We ran MVS on Pt3Cr (space group I4/mmm) (alternating spin-up and spin-down (110) planes) and found that its density of states within about 0.4 eV of the Fermi level is 0.985 states/eV per atom and its largest spin moment on one atom is 3.389 μB. As measured, Pt3Cr (Pm-3m) has an ordered moment of 2.22 μB (for Cr, 300 K, ordered alloy).

We ran rev-vdW-DF2 on Al3Co2Cu (space group I4/mmm) (strained +6.75% in shear between [100] and [001]) and found that its density of states within about 0.4 eV of the Fermi level is 0.505 states/eV per atom.

We ran BEEF-vdW on IrCo2AgAl4 (space group C2) and found that its density of states within about 0.4 eV of the Fermi level is 0.480 states/eV per atom.

We ran WC on neutral antisite Al on the Au sublattice in AlAuHf (space group P-6m2) (36-atom supercell) and found that its density of states within about 0.4 eV of the Fermi level is 0.487 states/eV per atom.

We ran r²SCAN on neutral antisite Cr on the Ta sublattice (site 2 of 3) in CrNb2Ta3C6 (space group P3m1) (48-atom supercell) and found that its density of states within about 0.4 eV of the Fermi level is 0.324 states/eV per atom, its spin polarisation near the Fermi level is 7.38 %, its net spin moment of the cell is 12.02 μB and its largest spin moment on one atom is 2.416 μB.

We ran HSE06 on CrV3 (space group P4/mmm) and found that its density of states within about 0.4 eV of the Fermi level is 1.013 states/eV per atom.

When C20H16Br4InS8Se8 (space group P-1) is calculated with HSE06+D3(BJ), the density of states within about 0.4 eV of the Fermi level is 0.057 states/eV per atom.

We ran MGGAC on TaZrMg2N4 (space group Cmmm) and found that its density of states within about 0.4 eV of the Fermi level is 0.110 states/eV per atom.

We ran rMS-RPBEl on Ni4Co3RuGe4 (space group P3m1) and found that its density of states within about 0.4 eV of the Fermi level is 0.671 states/eV per atom, its spin polarisation near the Fermi level is -18.13 % and its largest spin moment on one atom is 1.113 μB.

We ran HSE06 on Fe2Pd3Pt3 (space group Fmmm) and found that its density of states within about 0.4 eV of the Fermi level is 0.515 states/eV per atom and its largest spin moment on one atom is 3.906 μB.

When Pd substituting for Ir in ZnIr2Zr (space group Fm-3m) (1 of 16 replaced) is calculated with r²SCAN, the density of states within about 0.4 eV of the Fermi level is 0.279 states/eV per atom.

When a neutral Sn interstitial in Hf3Zr3MnSn2 (space group P31m) (27-atom cell) is calculated with HISS, the density of states within about 0.4 eV of the Fermi level is 0.446 states/eV per atom.

When AlAu5Mn (space group P4/mmm) is calculated with TASK, the density of states within about 0.4 eV of the Fermi level is 0.276 states/eV per atom, the spin polarisation near the Fermi level is -3.18 % and the largest spin moment on one atom is 4.463 μB.

When Au8Pt3 (space group C2/m) is calculated with MS-PBEl, the density of states within about 0.4 eV of the Fermi level is 0.406 states/eV per atom.

We ran AM05 on WMoRh2 (space group Pmm2) and found that its density of states within about 0.4 eV of the Fermi level is 0.781 states/eV per atom.

When Ta3ZnB8 (space group P6/mmm) (with the lattice vectors of MgTa3B8) is calculated with r²SCAN, the density of states within about 0.4 eV of the Fermi level is 0.225 states/eV per atom.